DFT results

At the SevenNet-l3i5 (machine-learned potential) level, Ga3ScO6 (space group R3) shows a unit cell volume (hexagonal axes, Z = 3) of 316.1 Å³ and a volume per atom of 10.54 Å³.

At the DFT (PBEsol) level, MgZnLa2Sn2 (space group Immm) shows a unit cell volume of 318.6 Å³ and a number of formula units Z of 2.

According to PET-OMAD-S+D3(BJ) (machine-learned potential), C10H6Te2 (space group P-1) has a unit cell volume (36 atoms) of 418.6 Å³ and a volume per atom of 11.63 Å³.

At the DFT (PBEsol) level, hcp W shows a unit cell volume of 32.13 Å³ and a number of atoms in the cell of 2.

At the r²SCAN+rVV10 level, BiIO6 (space group R-3) shows a unit cell volume (hexagonal axes) of 295.0 Å³ and a number of formula units Z of 3.

At the DFT (PBEsol) level, Ta6C5 (tantalum carbide) (space group C2/m) shows a unit cell volume (22 atoms) of 259.4 Å³.

According to DFT (r2SCAN), the Cr-Au compound CrAu4 (space group I4/m) (remark: not the ground state) has a unit cell volume of 171.3 Å³ and a number of atoms in the cell of 10.

According to revPBE0, CsCN (space group Pmmn) has a unit cell volume of 202.5 Å³ and a number of atoms in the cell of 6.

At the SevenNet-0+D3(BJ) (machine-learned potential) level, Bi2Sb2SSeTe4 (space group Cm) shows a unit cell volume of 606.9 Å³ and a number of formula units Z of 2.

According to DFT (r2SCAN), the Ca-Cu-Al compound CaCu3Al2 (space group Cmcm) has a unit cell volume of 407.8 Å³, a number of formula units Z of 4 and a volume per atom of 16.99 Å³.

At the DFT (LDA) level, wurtzite ZnSe (space group P63mc) shows a unit cell volume of 87.31 Å³ and a number of atoms in the cell of 4.

At the hybrid DFT (HSE06) level, the Cd-Cu compound Cd7Cu (space group Fmmm) (remark: doubtful: it relaxed to a cell whose proportions differ from the given one's by over 8%) shows a unit cell volume of 675.4 Å³ and a number of atoms in the cell of 32.

According to DFT (PBEsol), the La-Al-Sn compound La3Al2Sn2 (space group Immm) has a unit cell volume (Z = 2) of 394.4 Å³.

At the DFT (r2SCAN) level, the Ti-Cu-Al compound TiCuAl4 (space group P4/mmm) shows a unit cell volume (Z = 1) of 107.7 Å³ and a volume per atom of 17.95 Å³.

According to DFT (r2SCAN), NbSiO4 (space group I41/a) has a unit cell volume (Z = 4) of 226.6 Å³.

At the HSE06+D3 level, YOCl (space group Pmmn) shows a unit cell volume of 132.9 Å³ and a number of formula units Z of 2.